Simulation summary

Compound; Symmetry; System; Functional; Remark; Result
Pb₂STe (112̄0) surface; R3m; 12.8 Å thick layer; r2SCAN+rVV10+SOC; -; surface ionisation energy 4.83 eV
Y2Cu3ZnGa4; P-4m2; -; r2SCAN; -; "plasma frequency 5.72 eV; rms electron group velocity at E_F 7.67 ×10⁵ m/s; electrical resistivity times electron MFP 12.0 ×10⁻¹⁶ Ω m²; lowest plasma frequency ω_p 5.32 eV; largest intraband plasma frequency 5.91 eV; resistivity–mean free path product along the best axis 11.0 ×10⁻¹⁶ Ω m²"
Ca₄SiN₄; P2₁/c; holes; HSE06+SOC; -; "thermopower at 600 K for a doping level of 1e+18 cm⁻³ 747 μV/K; thermopower at 600 K for a doping level of 1e+19 cm⁻³ 549 μV/K; thermopower at 600 K for a doping level of 1e+20 cm⁻³ 351 μV/K; thermopower at 600 K for a doping level of 1e+21 cm⁻³ 156 μV/K"
CsNaS; P4/nmm; electrons as charge carriers; HSE06+SOC; -; "thermopower at 300 K for a doping level of 1e+18 cm⁻³ -410 μV/K; thermopower at 300 K for a doping level of 1e+19 cm⁻³ -236 μV/K; thermopower at 300 K for a doping level of 1e+20 cm⁻³ -108 μV/K; thermopower at 300 K for a doping level of 1e+21 cm⁻³ -23 μV/K"
BaCa₃Zn₄; P4/mmm; -; r2SCAN; -; electronic density of states at the Fermi level N(E_F) 0.69 per eV per atom
MnFe₆; C2/m; -; PBEsol; "not the ground state; doubtful"; "density of states within about 0.2 eV of the Fermi energy 1.554 states/eV per atom; electron spin polarization in an energy window around E_F -5.12 %; maximum spin magnetic moment on a single atom 0.775 Bohr magnetons"
HfZr5Pd6; C2/m; -; r2SCAN; -; N(E_F) with SOC 0.69 per eV per atom
CsBaTaS₄; P2₁/m; -; r2SCAN+rVV10; -; "distance to the convex hull 22 meV per atom; cohesive energy E_c 5.12 eV/atom; mass density 4.26 g cm⁻³; formation enthalpy with spin-orbit coupling -1.736 eV/atom"
Ag₂CoTi₂S₆; C2/m; -; r2SCAN; -; "m_n* at 7° to the bc-plane normal 0.82 m₀; m_e*[010] 2.6 m₀; electron m* at 7° relative to the c axis 2.9 m₀"
LaRhPdAs₂; P4/nmm; -; r2SCAN; -; "interband imaginary permittivity ε″ at 3 eV 11; interband imaginary permittivity ε″ at 5 eV 8.2"
Cu₃(OH)₂F₄; P2₁/c; T = 300 K; r2SCAN; -; "wavenumber below which vibrational modes carry 50% of the heat current 54 1/cm; wavenumber below which vibrational modes carry 90% of the heat current 166 1/cm"
EuAl₄S₇; Pmn2₁; -; r2SCAN; -; "distance to the convex hull 43 meV per atom; cohesive energy E_c 4.55 eV/atom; mass density 2.88 g cm⁻³"